In₂AlN₃ (#119)
functional: LDA
mean electron effective mass: 0.10 electron masses

fluorite CdF₂ (#225), at a pressure of 12 GPa
functional: LDA
mean electron effective mass: 0.37 electron masses
lab value: CdF2 (Fm-3m) at ambient pressure: electron mass = 0.4 m_e

ZB InP, under uniaxial strain of -0.75% in the [001] direction
functional: PBE+D3
mean electron effective mass: 0.05 electron masses
lab value: unstrained InP (zincblende, F-43m): electron mass = 0.08 m_e (298 K)

ScAlGaN₃ (#156)
functional: PBEsol
mean electron effective mass: 0.46 electron masses

MgCd₃Zn₄O₈ (#156), biaxially strained by -1% in the (0001) plane
functional: PBEsol
mean electron effective mass: 0.08 electron masses

Li₄AsCl (#166)
functional: PBEsol
mean electron effective mass: 0.21 electron masses

Na₃SbSeS₃ (#160)
functional: r2SCAN
mean electron effective mass: 0.99 electron masses

B4 ZnO, at a pressure of 8 GPa
functional: GLLB-SC
mean electron effective mass: 0.24 electron masses
lab value: ZnO (wurtzite, P63mc) at ambient pressure: electron mass = 0.27 m_e